At the r2SCAN+D4 level, tetragonal molybdenum oxytrifluoride (MoOF<sub>3</sub>) in No. 107 shows a magnetic moment per formula unit of 0.00 μB.

According to r2SCAN, trigonal Ir<sub>2</sub>AlGe<sub>2</sub> in No. 164 has a total spin moment per formula unit of 0.00 μB.

At the r2SCAN+rVV10 level, Mo2VSnSe8 in P3m1 (remark: another spin order may be lower) shows a total spin moment of 1.15 μB/formula unit.

At the TASK level, rhombohedral In<sub>2</sub>PbMnCl<sub>6</sub> in No. 148 (remark: another spin order may be lower) shows a total magnetic moment of 5.0 μB per formula unit.

According to r2SCAN+rVV10, rhombohedral LaGe<sub>3</sub> in No. 166 has a total magnetic moment of 0.00 μB per formula unit.

According to PBE, rhombohedral RbDyO<sub>2</sub> in No. 166 (remark: 4f moments left out) has a net moment of 0.00 μB/formula unit.

According to r2SCAN, Sr6BiAl(BO3)6 in R-3 has a net magnetic moment of 0.00 μB per formula unit.

At the PBE level, rhombohedral zinc hexafluorozirconate (ZnZrF<sub>6</sub>) in No. 148 shows a magnetic moment of 0.00 μB per formula unit.

According to PBE, RuCo2Ni in P3m1 (remark: another spin order may be lower) has a net magnetic moment of 3.18 μB/formula unit.

At the r2SCAN level, TaSmN2 in P6_3/mmc (remark: 4f moments left out) shows a magnetic moment per formula unit of 0.00 μB.

At the r2SCAN level, orthorhombic Fe<sub>5</sub>As in No. 65 shows a net magnetisation of 13.41 μB per formula unit.

At the PBEsol level, tetragonal FePd<sub>6</sub>Au in No. 123 shows a magnetic moment per formula unit of 4.68 μB.

At the LDA level, MgMnP in P4/nmm (remark: doubtful: it relaxed to a cell whose proportions differ from the given one's by over 8%) shows a total spin moment per formula unit of 0.33 μB.

According to r2SCAN, rhombohedral Ag<sub>2</sub>Nb<sub>4</sub>O<sub>11</sub> in No. 161 has a total magnetic moment per formula unit of 0.00 μB.

At the r2SCAN+rVV10 level, rhombohedral Hg<sub>3</sub>Te<sub>2</sub>At<sub>2</sub> in No. 166 shows a magnetic moment of 0.00 μB/formula unit.

According to rVV10, Co3NiAl4 in P3m1 (remark: another spin order may be lower) has a total magnetic moment per formula unit of 3.61 μB.